DFT results

Ag2F5 (P-1), (10-2) surface, ending in F over F and F by r2SCAN → surface energy 0.29 J/m²
(010) Mg3ZnSe4 surface (Pmn21) by r²SCAN+rVV10 → surface energy 0.53 J/m²